DFT results

formula & space group & case & functional & remark & result & measured \\
\hline
orthorhombic MgLa₃S & Pmmm & - & HISS & - & lowest optical phonon at the zone centre (negative if imaginary) 43.63 cm⁻¹ & - \\
monoclinic CsYP₂O₇ (1 1 0) surface & P2₁/c & O-terminated, with CsO and Cs beneath & r2SCAN & - & filled surface states above valence top 0.69 eV; empty surface states below conduction bottom 0.24 eV; tensile surface stress averaged over directions 0.4 N/m & - \\
monoclinic SbAsO₃ & P2₁/c & - & r2SCAN+rVV10 & - & layer electron affinity 1.78 eV; layer thickness between outermost nuclei 4.13 Å; layer spacing in the crystal 6.50 Å; shortest contact between layers 3.18 Å & - \\
tetragonal CrHfN & P4/nmm & - & r2SCAN & - & colour CIELAB (L*) 75; colour CIELAB (a*) -1; colour CIELAB (b*) 2; colour CIELAB (C*) 2 & - \\
tetragonal Cu₉Zn₂Ge & P4/mmm & - & r2SCAN+D3(BJ)-ATM & - & density of states within about 0.4 eV of the Fermi level 0.275 states/eV per atom & - \\
rhombohedral Na₂LiLaCl₆ & R3 & - & r2SCAN+rVV10 & - & distance to the next valence band 0.00 eV & - \\
tau7-Fe₂Al₃Si₃ & - & at 600 kelvin & r2SCAN & - & cubic forces at classical thermal displacements percent of harmonic 20; four phonon percent of heat carrying phonons scattering 19; tunnelling percent of conductivity 58 & - \\
triclinic C₁₈H₂₆CuN₄O₄S₂ & P1̄ & - & r2SCAN+rVV10 & - & electron density of states mass 12 m_e; effective density of conduction states at 300 K 1e+21 per cm³; distance to the next conduction band of its spin 0.99 eV; distance to the conduction bottom of the other spin 1.02 eV; hole density of states mass 9.5 m_e; effective density of valence states at 300 K 7.4e+20 per cm³ & - \\
tetragonal Ag₂CuAl & P4/mmm & same cell size and shape as Ni₂CuAl & HSE06 & - & bulk modulus 431 GPa & - \\
monoclinic NiPdSi₂ & P2₁/m & - & r2SCAN & - & resistivity rise at 300 K 0.38 % per K; resistivity at 77 K 2.2 μΩ cm; resistivity of 8nm wire along best of three axes at 300 K 23 μΩ cm; current weighted mean free path at 300 K 9.0 nm; Drude lifetime at 300 K 12 fs; electronic thermal conductivity by Wiedemann Franz at 300 K 47 W/(m K) & - \\
triclinic Li₂AgHgF₈ & P1̄ & - & r2SCAN & - & energy above hull 16 meV/atom; cohesive energy 3.01 eV/atom; density 5.20 g/cm³; formation energy with spin-orbit coupling -1.891 eV/atom & - \\
hexagonal HoRe₂ & P6₃/mmc & - & r2SCAN & - & rms displacement at 298 K (Ho, c) 0.066 Å; rms displacement at 298 K (Ho, perpendicular to c) 0.067 Å; rms displacement at 298 K (Re, c) 0.063 Å; rms displacement at 298 K (Re, perpendicular to c) 0.065 Å & - \\
trigonal BaSr₂MgSi₂O₈ & P3̄m1 & same cell size and shape as BaCa₂MgSi₂O₈ & r2SCAN & without LO-TO splitting & highest zone-center phonon 1065 cm-1 & - \\
monoclinic HfO2 & P21/c & Nb on Hf's site next to S on O's site & HSE06 & some electrons of Nb_Hf–S_O(-2) may be the host's own; a level of Nb_Hf–S_O may be missing & binding energy (positive if they attract) (Fermi level at the conduction band's bottom) 0.64 eV & - \\
C7H7CeN2O8 & P-1 & - & r2SCAN+rVV10 & - & other spins edge below the valence band top 2.86 eV; other spins edge above the conduction band bottom 0.01 eV & - \\
tetragonal Sr₂Pd₄AuBi₃ & P4̄m2 & - & r2SCAN+rVV10 & - & plasma frequency 4.12 eV; rms Fermi velocity 5.96 ×10⁵ m/s; resistivity times mean free path 18.0 ×10⁻¹⁶ Ω m²; lowest plasma frequency 2.79 eV; highest plasma frequency 4.65 eV; resistivity times mean free path along best axis 14.4 ×10⁻¹⁶ Ω m² & - \\
rhombohedral Sr₂Pd₁₅Bi₂ & R3̄m & - & r2SCAN & - & formation energy -0.27 eV/atom & - \\
a-ITO (In:Sn = 52:48) & - & - & r2SCAN+rVV10 & a learned potential made the glass & Cahill-Pohl minimum thermal conductivity at 300 K 0.92 W/(m K); Cahill-Pohl minimum thermal conductivity at high temperature 1.0 W/(m K); longitudinal speed of sound 5.08 km/s; transverse speed of sound 2.56 km/s & - \\
sapphire (Al₂O₃) & - & (101̄1)-oriented surface, O-terminated, with Al, O and Al beneath & r2SCAN & - & surface energy 2.44 J/m2 & Al2O3 (R-3c): mean surface energy = 1 J/m² (from equilibrium with liquid nickel, sessile drop) \\
La2Al2Ge & Cmcm & (100) surface, 8.2 Å film & rMS-RPBEl & doubtful: the cells may differ in a second way, such as a distortion that only some of them made, so their differences needn't come from the stated change & work function 3.02 eV & - \\
monoclinic ZnPb₃S₄ & C2/m & - & HSE06 & doubtful: it relaxed to a cell whose proportions differ from the given one's by over 8% & volume 26.0 Å³/atom & - \\
La2Pd2SiP & P-6m2 & - & r2SCAN & - & permittivity at 633 nm (ε1) 0.94; permittivity at 633 nm (ε2) 13 & - \\
cubic perovskite SrFeO₃ & - & (110) biaxial strain, ε = -1.5% & PBEsol & - & lowest optical phonon at the zone centre (negative if imaginary) 161.1 cm⁻¹ & - \\
a-IGTO (Sn:Ga:In = 46:34:20) & - & - & r2SCAN+rVV10 & a learned potential made the glass & Cahill-Pohl minimum thermal conductivity at 300 K 0.97 W/(m K); Cahill-Pohl minimum thermal conductivity at high temperature 1.1 W/(m K); longitudinal speed of sound 5.19 km/s; transverse speed of sound 2.66 km/s & - \\